{"formula": "glassy Al–Mg–B–O–N (28.8 at.% Al, 10.8 at.% Mg, 7.5 at.% B, 28 at.% O and 24.8 at.% N)", "xc": "r2SCAN+rVV10", "remark": "a learned potential made the glass", "phonon entropy at 300 K [k_B per atom]": 1.54, "energy of zero-point motion [meV/atom]": 96.0}
{"formula": "Ba2Ag(PO4)2", "sg": "C2/m", "xc": "r2SCAN meta-GGA", "phonon entropy at 50 K [J/(mol K)]": 30, "phonon entropy at 100 K [J/(mol K)]": 94, "phonon entropy at 200 K [J/(mol K)]": 200, "phonon entropy at 298 K [J/(mol K)]": 285, "phonon entropy at 600 K [J/(mol K)]": 468, "phonon entropy at 1000 K [J/(mol K)]": 621}
{"formula": "Ba2Pd3Ge5", "sg": "Ibam", "xc": "r2SCAN meta-GGA", "energy above hull (E_hull) [meV/atom]": 26, "cohesive energy of the solid [eV per atom]": 4.20, "DOS(EF) [per eV per atom]": 0.46, "γ_band [mJ/(mol K²)]": 10.8, "D_calc [g/cm^3]": 7.47}
{"formula": "YCo2Si2", "sg": "I4/mmm", "xc": "PBEsol+DMFT", "electronic specific heat coefficient [mJ/(mol K²)]": 8.010}